{"compound": "RaIr₂O₆", "space_group": "P-31m", "method": "r²SCAN", "unit-cell volume [Å³]": 140.8, "number of formula units Z": 1}
{"compound": "K₃Nb₂AsSe₁₁", "space_group": "Cc", "method": "LDA", "unit-cell volume (68 atoms) [Å³]": 1729, "volume per atom [Å³]": 25.43}
{"compound": "RbTaCl₆", "space_group": "R-3m", "method": "r2SCAN+rVV10", "unit-cell volume (hexagonal axes, Z = 3) [Å³]": 667.2}
{"compound": "Bi₃Ge", "space_group": "Cm", "method": "PET-OMat-S (machine-learned potential)", "unit-cell volume (Z = 2) [Å³]": 259.4}